Simulation summary

Compound & Space group & Method & Remark & Result \\
\hline
CNCl$_{3}$ & P2$_{1}$2$_{1}$2$_{1}$ & r2SCAN+D4 & - & total spin moment 0.00 μB/formula unit \\
BaFe$_{2}$S$_{4}$ & Cccm & r²SCAN & - & total spin moment per formula unit 0.00 μB \\
Ti4CrWAl4 & P4/m & PBEsol & another spin order may be lower & total spin moment 2.70 μB per formula unit \\
Ti$_{3}$PbC$_{2}$ & P6$_{3}$/mmc & r²SCAN & - & magnetic moment 0.00 μB/formula unit \\
Bi2MnPtO8 & Cmmm & r²SCAN & - & total magnetic moment 0.00 μB per formula unit \\
Co$_{2}$Ni & R-3m & r²SCAN & - & magnetic moment 4.3 μB per formula unit \\
CsAg$_{2}$F$_{7}$ & C2/c & r²SCAN & - & total magnetic moment 0.00 μB per formula unit \\
Na$_{7}$TaO$_{6}$ & R3 & r²SCAN & - & total spin moment per formula unit 0.00 μB \\
Ni$_{5}$CuGa$_{2}$Al$_{2}$ & R-3m & r²SCAN & - & net magnetic moment 0.00 μB per formula unit \\
FeIr$_{3}$ & P4/mmm & HSE06 & - & total spin moment 0.00 μB/formula unit \\
BaSbAs2 & C2/m & optB86b-vdW & - & net moment per formula unit 0.00 μB \\
Ni$_{2}$CuSi$_{2}$ & P2$_{1}$/m & r²SCAN & - & net moment m per formula unit 0.00 Bohr magnetons \\